Computed values

When CaTi4O9 (I-4) is calculated with r2SCAN, the magnetic moment is 0.00 μB/formula unit. When PbRuTeO6 (P312) is calculated with LDA (remark: other calculations of this phase find no net moment), the magnetic moment is 2.00 μB/formula unit. We ran r2SCAN on Nb3Mo3AlSn (R3) and found that its magnetic moment is 0.00 μB/formula unit. When Cu9(PO4)8 (P-1) is calculated with r2SCAN, the magnetic moment is 3.00 μB/formula unit. We ran PBEsol on CoNiCu4 (P2/m) (remark: another spin order may be lower) and found that its magnetic moment is 1.78 μB/formula unit. We ran r2SCAN on Sr3Sc2N4 (Pnna) and found that its magnetic moment is 0.00 μB/formula unit. We ran MS0 on Y2Co3RuGe4 (P-4m2) (remark: doubtful; another spin order may be lower) and found that its magnetic moment is 0.97 μB/formula unit. We ran PBE on Ac2O3 (actinium sesquioxide) (P-3m1) and found that its magnetic moment is 0.00 μB/formula unit. We ran r2SCAN on CaLa3Co8P8 (P4/mmm) and found that its magnetic moment is 2.71 μB/formula unit. We ran r2SCAN+rVV10 on Cu5O8 (F-43m) (remark: doubtful; another spin order may be lower) and found that its magnetic moment is 5.00 μB/formula unit. When RuCo2PdNi4 (Pmmm) is calculated with OFR2 (remark: another spin order may be lower), the magnetic moment is 7.13 μB/formula unit. When Li2BaI4 (I422) is calculated with r2SCAN+rVV10, the magnetic moment is 0.00 μB/formula unit. When Ge5F12 (P2_1/c) is calculated with r2SCAN, the magnetic moment is 0.00 μB/formula unit. When Cr2SnS4 (Imma) is calculated with r2SCAN, the magnetic moment is 6.01 μB/formula unit. We ran PBE on RbLiTe (P4/nmm) and found that its magnetic moment is 0.00 μB/formula unit. We ran PBEsol on VCo3Al2 (P4/mmm) (remark: other calculations of this phase find no net moment) and found that its magnetic moment is 2.12 μB/formula unit. We ran r2SCAN+rVV10 on Cs2KPa3S8 (Cm) and found that its magnetic moment is 2.00 μB/formula unit. We ran r2SCAN+rVV10 on Tl3Cr2O8 (R-3m) and found that its magnetic moment is 0.00 μB/formula unit. We ran r2SCAN on Cu2MgSiS4 (Pmn21) and found that its magnetic moment is 0.00 μB/formula unit. When SrCuBr4 (I4/mcm) is calculated with HSE06 (remark: another spin order may be lower), the magnetic moment is 1.00 μB/formula unit. When PtNi6Cu (P4/mmm) is calculated with vdW-DF-cx (remark: another spin order may be lower), the magnetic moment is 3.69 μB/formula unit. We ran r2SCAN on Th2PuP3 (Immm) and found that its magnetic moment is 0.00 μB/formula unit. We ran r2SCAN on Ca2EuSbO6 (Pc) and found that its magnetic moment is 6.0 μB/formula unit. We ran r2SCAN+rVV10 on CsTa7Mo6N18 (P-62m) and found that its magnetic moment is 0.00 μB/formula unit. When Fe2Pd4GaSb (R-3m) is calculated with r2SCAN, the magnetic moment is 0.00 μB/formula unit. We ran r2SCAN on ZnNi4O6 (Cmcm) and found that its magnetic moment is 0.00 μB/formula unit. When Tl2WO4 (thallous tungstate) (P-3m1) is calculated with r2SCAN, the magnetic moment is 0.00 μB/formula unit. We ran r2SCAN on Li5NiCuSi2 (P21/m) and found that its magnetic moment is 0.00 μB/formula unit. When CsCuCdS2 (C222_1) is calculated with r2SCAN+rVV10, the magnetic moment is 0.00 μB/formula unit. When NbP (I41md) is calculated with r2SCAN, the magnetic moment is 0.00 μB/formula unit. We ran r2SCANh on SrLa2Re4O12 (Pm) and found that its magnetic moment is 0.00 μB/formula unit. We ran r2SCAN on Sr2BeN2 (I4/mmm) and found that its magnetic moment is 0.00 μB/formula unit.